Calculations on the (0001) surface plane of As2 La1 Li3 (No. 164) with HSE06, as a correction to r2SCAN+rVV10 (remark: about 0.5 eV more on a face of like energy) yield a surface ionisation energy by HSE06 of 3.32 eV and a surface electron affinity by HSE06 at the most stable face of 2.62 eV.
Calculations on the (110) surface plane of Cl1 Hg2 Sb3 (No. 15) with HSE06, as a correction to r2SCAN+rVV10 yield a surface ionisation energy by HSE06 of 5.31 eV and a surface electron affinity by HSE06 of 4.24 eV.